Crystal	Symmetry	Functional	Result
Sr5ZnIn4	P4/mmm, #123	r²SCAN	unscreened plasma energy of free electrons 4.94 eV; least unscreened plasma energy over polarisations 4.24 eV; lowest plasmon 10.05 eV; plasmonic quality −ε1/ε2 at 633 nm 0.63; sunlight absorbed by an opaque piece 33 %; daylight through a 10 nm film 37 %
ZrCoPtZn	F-43m, #216	r²SCAN	unscreened plasma energy of free electrons 3.65 eV; lowest plasmon 14.46 eV; sunlight absorbed by an opaque piece 49 %; daylight through a 10 nm film 22 %; mean interband ε2 from 800 to 2500 nm 26
LaTaCo	P4/nmm	r²SCAN	unscreened plasma energy of free electrons 4.76 eV; least unscreened plasma energy over polarisations 4.59 eV; lowest plasmon 13.61 eV; sunlight absorbed by an opaque piece 44 %; daylight through a 10 nm film 20 %; width of hyperbolic range 0.00 eV
CaPtGa3	I4mm	r²SCAN	unscreened plasma energy of free electrons 6.04 eV; least unscreened plasma energy over polarisations 5.86 eV; lowest plasmon 13.84 eV; plasmonic quality −ε1/ε2 at 633 nm 0.79; sunlight absorbed by an opaque piece 32 %; daylight through a 10 nm film 27 %